{"compound": "NbTaCl8", "space_group": "P422, No. 89", "method": "PET-OMat-S (machine-learned potential)", "volume of the conventional unit cell (10 atoms) [Å³]": 326.9}
{"compound": "Au2Pt4Cd3Mg3", "space_group": "I4/mmm, No. 139", "method": "GGA-PBEsol", "cell volume V [Å³]": 398.1, "number of atoms in the cell": 24}
{"compound": "niobium(II) oxide", "space_group": "Pm-3m, No. 221", "method": "DFT-LDA", "volume of the unit cell [Å³]": 72.16, "number of formula units Z": 3, "volume per atom [Å³]": 12.03}
{"compound": "CaSiCl", "space_group": "R-3m", "method": "r²SCAN+rVV10", "conventional cell volume (hexagonal axes, Z = 6) [Å³]": 434.0}
{"compound": "CdAg6Al", "space_group": "P-6m2", "method": "GGA-PBEsol", "cell volume [Å³]": 134.0, "number of formula units Z": 1}
{"compound": "Na2FeO3H", "space_group": "Cc, No. 9", "method": "r2SCAN meta-GGA", "cell volume (Z = 4) [Å³]": 348.0}
{"compound": "AlFe4Hf3", "space_group": "R-3m, No. 166", "method": "r2SCAN meta-GGA", "unit-cell volume (hexagonal axes, 24 atoms) [Å³]": 341.9, "volume per atom [Å³]": 14.25}
{"compound": "W8LuBa7O32", "space_group": "I-4, No. 82", "method": "B3LYP", "volume of the conventional unit cell (96 atoms) [Å³]": 1599}
{"compound": "Ga2Pd5Ca", "space_group": "Immm, No. 71", "method": "r2SCAN meta-GGA", "conventional cell volume [Å³]": 276.5, "number of formula units Z": 2}
{"compound": "LaPt3Au", "space_group": "Imm2", "method": "GGA-PBEsol", "volume of the conventional unit cell (10 atoms) [Å³]": 192.0, "volume per atom [Å³]": 19.20}
{"compound": "MnLiGeF7", "space_group": "P3, No. 143", "method": "r²SCAN+rVV10", "conventional cell volume (30 atoms) [Å³]": 335.1, "volume per atom [Å³]": 11.17}
{"compound": "open-framework elemental silicon (Si24)", "method": "GFN1-xTB (tight binding)", "unit cell volume [Å³]": 569.5, "number of atoms in the cell": 24}
{"compound": "NbBi2KO6", "space_group": "C2/m, No. 12", "method": "r²SCAN+rVV10+SOC", "unit-cell volume [Å³]": 620.3, "number of formula units Z": 4}
{"compound": "Tl2TeCl4Br2", "space_group": "I4/mmm, No. 139", "method": "DFT-LDA", "volume of the conventional unit cell [Å³]": 490.3, "number of atoms in the cell": 18}
{"compound": "In2AuNi5", "space_group": "I4/mmm, No. 139", "method": "HISS", "remark": "doubtful", "unit cell volume [Å³]": 238.6, "number of atoms in the cell": 16}
{"compound": "V3PtAg2O8", "space_group": "Cmc21, No. 36", "method": "PBE+U", "conventional cell volume (Z = 4) [Å³]": 671.4, "volume per atom [Å³]": 11.99}
{"compound": "IrRb2F6", "space_group": "P-3m1, No. 164", "method": "SevenNet-0 (machine-learned potential)", "volume of the unit cell [Å³]": 159.3, "number of formula units Z": 1}
{"compound": "Ti6CrC4Ge", "space_group": "P-6m2, No. 187", "method": "GGA-PBE", "volume of the unit cell [Å³]": 147.9, "number of formula units Z": 1, "volume per atom [Å³]": 12.32}
{"compound": "Mo4CrTaN6", "space_group": "P3m1, No. 156", "method": "GGA-PBE", "volume of the conventional unit cell [Å³]": 119.7, "number of atoms in the cell": 12, "volume per atom [Å³]": 9.974}
{"compound": "ZnMg2O3", "space_group": "P-6m2, No. 187", "method": "rigid-ion Morse (force field)", "cell volume [Å³]": 133.3, "number of atoms in the cell": 12}
{"compound": "In2Ni4Au3", "space_group": "C2/m, No. 12", "method": "GGA-PBEsol", "cell volume V (Z = 2) [Å³]": 262.1}
{"compound": "MgCaO2", "space_group": "Pmmn", "method": "MACE-MPA-0 (machine-learned potential)", "unit cell volume [Å³]": 95.20, "number of atoms in the cell": 8, "volume per atom [Å³]": 11.90}
{"compound": "Hf3TiIn", "space_group": "Cmcm", "method": "GGA-PBEsol", "cell volume [Å³]": 407.0, "number of formula units Z": 4, "volume per atom [Å³]": 20.35}
{"compound": "Bi4Mo8W18Rb", "space_group": "P4/mmm, No. 123", "method": "r2SCAN meta-GGA", "volume of the conventional unit cell [Å³]": 587.4, "number of atoms in the cell": 31}
{"compound": "Ag2Li4F11", "space_group": "Amm2, No. 38", "method": "r2SCAN meta-GGA", "unit cell volume [Å³]": 409.0, "number of atoms in the cell": 34}
{"compound": "Sr6NiZn", "space_group": "Amm2", "method": "r2SCAN meta-GGA", "unit cell volume (Z = 2) [Å³]": 720.3, "volume per atom [Å³]": 45.02}
{"compound": "ilmenite-type zinc metagermanate", "method": "r2SCAN meta-GGA", "cell volume V (hexagonal axes) [Å³]": 297.3, "number of formula units Z": 6}
{"compound": "Au4V3Nb5", "space_group": "P1, No. 1", "method": "GGA-PBEsol", "unit-cell volume (Z = 1) [Å³]": 195.4, "volume per atom [Å³]": 16.28}
{"compound": "Al4NP2As", "space_group": "P-4m2, No. 115", "method": "PET-MAD-S 1.6 (machine-learned potential)", "volume of the conventional unit cell (8 atoms) [Å³]": 143.5}
{"compound": "Nb2HfPb3O9", "space_group": "Cmmm, No. 65", "method": "MACE-MPA-0 (machine-learned potential)", "conventional cell volume (Z = 2) [Å³]": 422.7, "volume per atom [Å³]": 14.09}
{"compound": "BiHfCa", "space_group": "P4/nmm, No. 129", "method": "r²SCAN+rVV10", "unit cell volume (6 atoms) [Å³]": 161.8, "volume per atom [Å³]": 26.96}
{"compound": "barium zinc niobium oxide", "space_group": "P-3m1, No. 164", "method": "r2SCAN meta-GGA", "cell volume V [Å³]": 206.5, "number of formula units Z": 1}